Simulation summary

r2SCAN meta-GGA gives BeFe₃Si₃ (I4mm) a total magnetic moment per formula unit of 0.00 μB.
HSE06 hybrid DFT predicts that Ni₄Pd₃Fe (I4/mmm) (remark: another spin order may be lower) has a total magnetic moment per formula unit of 7.55 μB.